Calculated properties

With DFT (r2SCAN), we obtain for FeGe2Rh4 (R-3m) a real part of the dielectric function at 633 nm of 5.3 and an imaginary part of the dielectric constant at a wavelength of 633 nm of 27.
With DFT (r2SCAN), we obtain for BPt4Sr (P6/mmm) a real part of the dielectric function at 633 nm of -2.0 and an imaginary part of the dielectric constant at a wavelength of 633 nm of 21.
Calculations on AcGa2Ir2Li (P-3m1) with DFT (r2SCAN) yield a real part of the dielectric function at 633 nm of -9.4 and an imaginary part of the dielectric constant at a wavelength of 633 nm of 24.
Calculations on LaRhPd (Imma) with DFT (r2SCAN) yield a real part of the dielectric function at 633 nm of -3.4 and an imaginary part of the dielectric constant at a wavelength of 633 nm of 25.
Calculations on AlCr5 (Cmmm) with DFT (r2SCAN) yield a real part of the dielectric function at 633 nm of 9.5 and an imaginary part of the dielectric constant at a wavelength of 633 nm of 24.
Calculations on CrMo6V2 (P-3m1) with DFT (r2SCAN) yield a real part of the dielectric function at 633 nm of -0.64 and an imaginary part of the dielectric constant at a wavelength of 633 nm of 30.
Calculations on In4MgNi (I4/mcm) with DFT (r2SCAN) yield a real part of the dielectric function at 633 nm of -13 and an imaginary part of the dielectric constant at a wavelength of 633 nm of 37.
With DFT (r2SCAN), we obtain for Hf3Ni (Cmcm) a real part of the dielectric function at 633 nm of -2.6 and an imaginary part of the dielectric constant at a wavelength of 633 nm of 20.
Calculations on MgNiIn (Fddd) with DFT (r2SCAN) yield a real part of the dielectric function at 633 nm of -3.2 and an imaginary part of the dielectric constant at a wavelength of 633 nm of 18.
Calculations on Ca2NSnSr (P4/mmm) with r²SCAN+rVV10 yield a real part of the dielectric function at 633 nm of 3.9 and an imaginary part of the dielectric constant at a wavelength of 633 nm of 1.4.
With DFT (r2SCAN), we obtain for Ge2Mg2Rh3 (R3m) a real part of the dielectric function at 633 nm of -5.2 and an imaginary part of the dielectric constant at a wavelength of 633 nm of 20.
Calculations on Cr3IrV4 (P4/mmm) with DFT (r2SCAN) yield a real part of the dielectric function at 633 nm of 16 and an imaginary part of the dielectric constant at a wavelength of 633 nm of 31.